Task: estimate the r²SCAN result for TcZrNaH₆ (R3̄m).
Answer: unit cell volume (hexagonal axes, 54 atoms) 493.6 Å³ and volume per atom 9.140 Å³

Task: estimate the r²SCAN+rVV10 result for BeHoKF₆ (P2₁/m).
Answer: unit cell volume (Z = 2) 227.0 Å³

Q: What does vdW-DF-cx give for TaKS₃ (R3c)?
A: The unit cell volume (hexagonal axes, Z = 6) is 674.4 Å³.

Q: What does r²SCAN give for aluminium orthophosphate (P4̄3m)?
A: The unit cell volume is 55.98 Å³ and the number of atoms in the cell is 6.

Q: What does GGA-PBEsol give for VNb₃TiTe₂Se₆ (P6₃/mmc)?
A: The unit cell volume (Z = 2) is 531.4 Å³ and the volume per atom is 20.44 Å³.

Q: What does rev-vdW-DF2 give for BIT (I4/mmm)?
A: The unit cell volume is 480.1 Å³, the number of atoms in the cell is 38 and the volume per atom is 12.63 Å³.

Task: estimate the EAM (force field) result for Al₅Cu₃Pt₂ (P4/mmm) (remark: doubtful: it relaxed to a cell whose proportions differ from the given one's by over 8%).
Answer: unit cell volume 147.3 Å³ and number of atoms in the cell 10

Q: What does GGA-PBEsol give for PbSi₅ (P3m1)?
A: The unit cell volume is 136.1 Å³, the number of atoms in the cell is 6 and the volume per atom is 22.69 Å³.

Task: estimate the TPSS result for BiSb (Fm-3m).
Answer: unit cell volume (Z = 4) 257.6 Å³

Q: What does PET-MAD (a learned potential that was trained on r²SCAN), at its own relaxed structure and not DFT's give for γ-CuI (F-43m)?
A: The unit cell volume (8 atoms) is 217.1 Å³.

Q: What does GGA-PBEsol give for CuNiRu (I4mm)?
A: The unit cell volume (6 atoms) is 70.83 Å³.

Task: estimate the GFN1-xTB (tight binding) result for WMoSe4 (Pmmn).
Answer: unit cell volume 232.0 Å³, number of formula units Z 2 and volume per atom 19.33 Å³

Q: What does GGA-PBEsol give for ordered BeSn₀.₅Si₀.₅P₂ (I4̄)?
A: The unit cell volume (16 atoms) is 287.1 Å³.

Q: What does GGA-PBEsol give for AuPtTi₂ (P4/mmm)?
A: The unit cell volume (4 atoms) is 61.87 Å³.

Task: estimate the GGA-PBE result for cubic perovskite lead metagermanate.
Answer: unit cell volume (5 atoms) 59.05 Å³

Task: estimate the r²SCAN result for MnCs₂Cl₆ (Fm3̄m).
Answer: unit cell volume (Z = 4) 1085 Å³

Task: estimate the rVV10 result for Sn₂W₂Te₃S₅ (P1) (remark: doubtful: the cells may differ in a second way, such as a distortion that only some of them made, so their differences needn't come from the stated change).
Answer: unit cell volume 310.4 Å³, number of formula units Z 1 and volume per atom 25.87 Å³

Q: What does GGA-PBEsol give for Ru₂Re (P6₃/mmc)?
A: The unit cell volume is 82.41 Å³ and the number of formula units Z is 2.

Task: estimate the r²SCAN result for Ni5ZnGa4 (P4/mmm).
Answer: unit cell volume (Z = 1) 118.5 Å³

Q: What does HSE06 give for SnWO5 (Amm2)?
A: The unit cell volume is 193.9 Å³ and the number of atoms in the cell is 14.

Q: What does SevenNet-l3i5 (machine-learned potential) give for AlNiSc₂O₆ (R3)?
A: The unit cell volume (hexagonal axes) is 315.4 Å³, the number of atoms in the cell is 30 and the volume per atom is 10.51 Å³.

Q: What does GGA-PBEsol give for barium tungsten oxide (Cmcm)?
A: The unit cell volume is 336.3 Å³, the number of formula units Z is 4 and the volume per atom is 14.01 Å³.

Task: estimate the PET-MAD-S 1.6 (machine-learned potential) result for ordered ZnS₀.₂₅Se₀.₂₅Te₀.₅ (I4̄2m).
Answer: unit cell volume (16 atoms) 394.9 Å³

Q: What does MACE-MPA-0+D3(BJ) (machine-learned potential) give for 1T-hafnium(IV) selenide?
A: The unit cell volume is 71.74 Å³ and the number of formula units Z is 1.

Q: What does PET-OMat-S (machine-learned potential) give for Co₈RhTi₃ (P2/m)?
A: The unit cell volume (12 atoms) is 141.3 Å³.

Q: What does LDA give for MgHfO3 (R3c)?
A: The unit cell volume (hexagonal axes, Z = 6) is 329.7 Å³.

Q: What does r²SCAN give for ZnAuYLa (P4mm)?
A: The unit cell volume is 98.45 Å³ and the number of atoms in the cell is 4.

Task: estimate the HSE06 result for ordered LiIn₀.₅Ga₀.₅SeTe (P1).
Answer: unit cell volume (16 atoms) 447.2 Å³

Q: What does r²SCAN+D3(BJ) give for Pb₃Ba₅O₈ (I4mm)?
A: The unit cell volume (32 atoms) is 619.6 Å³.

Q: What does MACE-MPA-0+D3(BJ) (machine-learned potential) give for Y₂Mg₃O₆ (R3m)?
A: The unit cell volume (hexagonal axes, 33 atoms) is 454.9 Å³.

Task: estimate the LDA result for Ir₅Ru (C2/m).
Answer: unit cell volume 164.5 Å³ and number of formula units Z 2

Task: estimate the GGA-PBE result for BaSb₂ (Cmcm).
Answer: unit cell volume (Z = 4) 425.5 Å³